Calculated properties

Q: What does r2SCAN+rVV10 give for orthorhombic FGaO (Pmmn)?
A: The formation energy from the elements is -2.42 eV atom⁻¹.

Q: What does harmonic phonons in HSE06 (as a correction to r2SCAN's) give for orthorhombic BO$_4$ScSr (Pnma) (element: Sr)?
A: The 1D u$_{rms}$ (Sr, 0 K, HSE06) is 0.0388 Å and the 1D u$_{rms}$ (Sr, 298 K, HSE06) is 0.078 Å.

Q: What does DFT (PBEsol) give for the tetragonal InPd$_4$Y$_5$(110) surface (P4/mmm) (film thickness 9.9 Å)?
A: The surface formation energy is 1.13 J/m^2.

Task: estimate the DFT (r2SCAN) result for ScHfZr2O (P4/mmm).
Answer: elastic stiffness C11 190 GPa, elastic stiffness C12 89.9 GPa, elastic stiffness C13 87.8 GPa, elastic stiffness C33 184 GPa, elastic stiffness C44 81.4 GPa and elastic stiffness C66 90.9 GPa